Computed values

Formula  Symmetry  Case  Theory  Remark  Result
CaO₁₂S₃Ti  R3c  -  r2SCAN  -  V/N 14.6 Å^3/atom
In₂LaRu  Cmcm  -  r2SCAN  -  interband imaginary permittivity ε″ at 0.5 eV 18; interband imaginary permittivity ε″ at 0.75 eV 25; interband imaginary permittivity ε″ at 1 eV 24; interband imaginary permittivity ε″ at 1.25 eV 21; interband imaginary permittivity ε″ at 1.5 eV 15; interband imaginary permittivity ε″ at 2 eV 19
Cu₂SiTe₃(111̄) surface  Cc  top layer 2 Cu, then Te  r2SCAN+rVV10  -  work function Φ 4.75 eV
GaHfV  Imma  -  r2SCAN  -  on-site magnetic moment m_Hf 0.15 μ_B
PdSn₃Sr  Fmm2  -  HISS  -  density of states within about 0.4 eV of the Fermi energy 0.267 states/eV per atom
CsF₅OTiZn  Imma  -  r2SCAN  -  magnitude of the Zn quadrupole coupling constant 11.2 MHz; highest Zn NQR frequency 3.22 MHz; EFG tensor eigenvalue Vzz for Ti -11.3 ×10²¹ V/m²; asymmetry parameter of the electric field gradient at Ti 0.02; magnitude of the Ti quadrupole coupling constant 67.7 MHz; highest Ti NQR frequency 14.5 MHz
Al₃Ge₂Sc₃Zn(112̄0) surface  P6̄2m  top layer a half-occupied layer of Al, then Al  r2SCAN  -  work function Φ 4.22 eV
Ca₂PI(101̄4)/YNiBi(110) heterostructure  -  -  r2SCAN+rVV10 with HSE06 band edges  -  valence band offset (Ca₂PI relative to YNiBi) -1.47 eV; conduction band offset (Ca₂PI relative to YNiBi) 0.64 eV
zinc blende BeSe  -  -  HSE06+BSE  -  refractive index at 589 nm including excitonic effects 2.582
In4Al3As7  Imm2  Ge substituting for As (next to 3 Al and 1 In), 1 in 14  r2SCAN+D3(BJ)+SOC  doubtful: it includes the strain energy of another functional's geometry  ΔE_sub 1.84 eV
Zr4AgIn3  I4/mmm  -  r2SCAN  -  V/N 21.4 Å^3/atom
La₃Pt₈Zn  R3m  -  r2SCAN  -  bare plasma frequency ωpl 3.11 eV; vF,rms 4.20 ×10⁵ m/s; ρ·λ 22.4 ×10⁻¹⁶ Ω m²; lowest plasma frequency ωp 2.96 eV; ħω_p (max) 3.18 eV; resistivity scaling figure of merit ρλ for the best axis 20.9 ×10⁻¹⁶ Ω m²
Pb₂Se₃SnSrTe  Pmmm  -  r2SCAN+rVV10  -  net magnetization 0.00 μB/atom
In₂Se₃  Cc  Fe on the In site (Fe_In), 4a site (0.03, 0.26, 0.5), most favorable growth conditions for the defect  r2SCAN+rVV10 with HSE06 band edges  -  formation energy E_f of the defect with charge +2 for a Fermi level at the top of the valence band 1.33 eV; formation energy E_f of the defect with charge +1 for a Fermi level at the top of the valence band 0.78 eV; formation energy E_f of the defect with charge 0 for a Fermi level at the top of the valence band 0.46 eV; formation energy E_f of the defect with charge -1 for a Fermi level at the top of the valence band 1.54 eV; formation energy E_f of the defect with charge -2 for a Fermi level at the top of the valence band 3.85 eV
NaLaIn2I6  R3  -  PBEsol  -  elastic stiffness constant C13 11.02 GPa; elastic stiffness constant C33 13.67 GPa; elastic stiffness constant C44 4.48 GPa; Poisson's ratio (Hill) 0.394; longitudinal sound speed in the polycrystalline material 1.993 km/s; isotropic aggregate VS 0.834 km/s
AsC₂Ti₄  Cmcm  -  r2SCAN  -  reflectance at a wavelength of 450 nm 45 %; reflectance at a wavelength of 550 nm 45 %; reflectance at a wavelength of 633 nm 44 %; reflectance at a wavelength of 650 nm 45 %